Computed values

r2SCAN+D4 predicts that AgSe in #12 has a unit-cell volume of 378.4 Å³, a number of formula units Z of 8 and a volume per atom of 23.65 Å³.
r²SCAN predicts that Ga<sub>3</sub>Hf<sub>2</sub> in #43 has a unit cell volume of 693.2 Å³ and a number of atoms in the cell of 40.
PBE gives CuTmSi in #194 a unit-cell volume (6 atoms) of 107.9 Å³.
r²SCAN gives Sc2Rh5BeB2 in P4/mbm a unit cell volume of 250.0 Å³ and a number of atoms in the cell of 20.
HISS predicts that YCuIn in P-62m has a unit-cell volume of 190.4 Å³ and a number of formula units Z of 3.
LDA predicts that NiPt<sub>2</sub>W<sub>3</sub> in #123 has a conventional cell volume (Z = 1) of 84.27 Å³ and a volume per atom of 14.05 Å³.
PET-OMat-S (machine-learned potential) predicts that Ge3Sn2S2Te3 in R3m has a conventional cell volume (hexagonal axes, 30 atoms) of 815.9 Å³ and a volume per atom of 27.20 Å³.
PBE+D3(BJ) predicts that CdCl2-type cadmium dibromide has a conventional cell volume (hexagonal axes) of 261.4 Å³ and a number of atoms in the cell of 9.
r²SCAN gives TaCaBO<sub>5</sub> in #15 a unit cell volume of 353.3 Å³ and a number of atoms in the cell of 32.
r2SCAN+rVV10 predicts that Cd<sub>2</sub>PtSr in #63 has a cell volume of 376.0 Å³ and a number of atoms in the cell of 16.
r²SCAN gives InCuPd<sub>2</sub> in #156 a cell volume V of 63.53 Å³ and a number of atoms in the cell of 4.
r²SCAN gives NaInSe<sub>2</sub>O<sub>8</sub> in #12 a unit-cell volume of 341.5 Å³ and a number of atoms in the cell of 24.
r²SCAN gives Co<sub>4</sub>NiTa in #216 (remark: doubtful) a cell volume of 285.8 Å³, a number of formula units Z of 4 and a volume per atom of 11.91 Å³.
r²SCAN gives Au<sub>2</sub>CaSrP<sub>2</sub> in #164 a cell volume V (6 atoms) of 131.5 Å³.
PBEsol predicts that Zn4STe2Se in Pm has a unit cell volume of 388.4 Å³ and a number of formula units Z of 2.
MACE-MPA-0 (machine-learned potential) predicts that spinel SiGe<sub>2</sub>N<sub>4</sub> has a unit cell volume (Z = 8) of 537.2 Å³.